{"formula": "CuP4", "sg": "P21/c", "case": "(010) surface, 7.3 Å film", "xc": "r2SCAN meta-GGA", "density of states within about 0.2 eV of the Fermi energy [states/eV per atom]": 0.315}
{"formula": "Cs2BaInBr5", "sg": "Cmc2_1", "xc": "r2SCAN+rVV10", "absolute value of the nuclear quadrupole coupling constant of indium [MHz]": 108, "highest ν_NQR(In) [MHz]": 18.0}
{"formula": "orthorhombic CuS", "sg": "Cmcm", "xc": "r2SCAN + spin-orbit coupling", "remark": "The undoped crystal's own electrons and holes change the coefficient by 10 μV/K or more up to 10²¹ per cm³ at 300 K, up to 10²¹ at 600 K and up to 10²¹ at 900 K, and the second set's often at heavier doping and lower temperature too. Those values hang on the overlap, and on giving electrons and holes the same relaxation time. r2SCAN can close a real gap. HSE06 gives these bands no gap", "ratio of a-axis electrical conductivity to relaxation time at 300 K without doping [×10¹⁸ per Ω m s]": 340, "ratio of a-axis electrical conductivity to relaxation time at 600 K without doping [×10¹⁸ per Ω m s]": 340, "ratio of a-axis electrical conductivity to relaxation time at 900 K without doping [×10¹⁸ per Ω m s]": 330, "undoped electrical conductivity over relaxation time along the b axis at 300 K [×10¹⁸ per Ω m s]": 330, "undoped electrical conductivity over relaxation time along the b axis at 600 K [×10¹⁸ per Ω m s]": 330, "undoped electrical conductivity over relaxation time along the b axis at 900 K [×10¹⁸ per Ω m s]": 330}
{"formula": "Ag4Cu", "sg": "I4/m", "xc": "SevenNet-0 (machine-learned potential)", "volume per atom [Å^3/atom]": 17}
{"formula": "RbC4N5", "sg": "P2_1/c", "xc": "r2SCAN meta-GGA", "specific heat c_v at 298 K [kJ/(kg K)]": 0.712}
{"formula": "Zn2Ge3O8", "sg": "P4_332", "xc": "MPB, on r2SCAN with the gap of HSE06", "shortest anomalous-dispersion wavelength λ_min of a waveguide [nm]": 596}
{"formula": "Ba4U3O10", "sg": "C2", "xc": "HSE06 hybrid DFT", "theoretical E_g [eV]": 1.7}
{"formula": "Fm-3m CdF2(111) grown on R-3 SbI3(0001)", "xc": "r2SCAN+rVV10", "separation work [J/m^2]": 0.271, "shortest interatomic distance across the interface [angstrom]": 3.07, "interfacial dipole energy [eV]": 0.361}